First-principles data

formula  space group  functional  remark  result
ScInAl$_{2}$N$_{4}$  P3m1  PBEsol  -  cell volume V 100.9 Å³; number of formula units Z 1; volume per atom 12.61 Å³
ScAlCl6  R3  PET-OMat-S+D3(BJ) (machine-learned potential)  -  cell volume V (hexagonal axes) 575.7 Å³; number of formula units Z 3
Li$_{5}$BiS$_{4}$  P2/m  r2SCAN+D4  -  cell volume V 179.0 Å³; number of atoms in the cell 10; volume per atom 17.90 Å³
Al$_{2}$NP  R3m  PBE  -  cell volume V (hexagonal axes, 12 atoms) 183.3 Å³
Ag3Zn3Al  P63/m  PET-OMat-S (machine-learned potential)  -  cell volume V 225.0 Å³; number of formula units Z 2
Sr2Zn2GeSn  P-6m2  r2SCAN  -  cell volume V (6 atoms) 158.4 Å³
La2Mg3Bi4  P-3m1  PBE  -  cell volume V (Z = 2) 612.5 Å³
KHCl2  R-3m  rev-vdW-DF2  -  cell volume V (hexagonal axes, Z = 3) 362.3 Å³
BaMg2Sb2  P-3m1  r2SCAN  -  cell volume V (5 atoms) 162.8 Å³
CrNb$_{2}$N$_{3}$  I4/mmm  PBE  not the ground state  cell volume V (12 atoms) 123.3 Å³
Na$_{2}$CaNI  P4/mmm  optB86b-vdW  doubtful  cell volume V (5 atoms) 112.5 Å³
SrSe$_{2}$  I4/mmm  PBEsol  -  cell volume V (Z = 2) 171.2 Å³
BST50  Fm-3m  HSE06+D3  -  cell volume V 475.6 Å³; number of atoms in the cell 40
Pb$_{2}$SnTiO$_{6}$  Fm-3m  r2SCAN  -  cell volume V (40 atoms) 516.1 Å³
Zn$_{3}$STe$_{2}$  Cmc2$_{1}$  Stillinger-Weber (force field)  -  cell volume V 609.4 Å³; number of formula units Z 4; volume per atom 25.39 Å³
vaterite-type lutetium borate  C2/c  r2SCAN  -  cell volume V 630.6 Å³; number of formula units Z 12
SnGeS$_{2}$  P4/mmm  PBEsol  -  cell volume V 85.87 Å³; number of formula units Z 1
Zr$_{5}$As$_{3}$S  P6$_{3}$/mcm  r2SCAN  -  cell volume V (Z = 2) 333.7 Å³; volume per atom 18.54 Å³
Zn3In2Se6  P3m1  r2SCAN+rVV10  -  cell volume V (Z = 1) 270.2 Å³; volume per atom 24.56 Å³
Ti3Ni11H2  Cmmm  r2SCAN  -  cell volume V (Z = 2) 323.5 Å³
W$_{2}$Cr  P-3m1  PBEsol  -  cell volume V 44.02 Å³; number of formula units Z 1; volume per atom 14.67 Å³
ZrTeHI  R3m  LDA  -  cell volume V (hexagonal axes, 12 atoms) 256.1 Å³
LuScCu$_{2}$O$_{2}$Te$_{2}$  P4mm  HSE06  -  cell volume V (Z = 1) 140.2 Å³; volume per atom 17.52 Å³
CsBa$_{5}$Ta$_{3}$Nb$_{3}$O$_{18}$  Pmm2  r2SCAN  -  cell volume V 413.7 Å³; number of formula units Z 1